Mn4Y8Ba5O21 (space group I4/m)
functional: r²SCAN+U
conventional cell volume (Z = 2): 1107 Å³

BiAgAuPd (space group R-3m)
functional: PBEsol
conventional cell volume (hexagonal axes, 24 atoms): 448.1 Å³
volume per atom: 18.67 Å³

Pt6FeMn (space group P4/mmm)
functional: PET-OMat-S (machine-learned potential)
conventional cell volume: 120.2 Å³
number of formula units Z: 1

Ba2AsTe4 (space group P21/m)
functional: r²SCAN+rVV10
conventional cell volume: 504.8 Å³
number of atoms in the cell: 14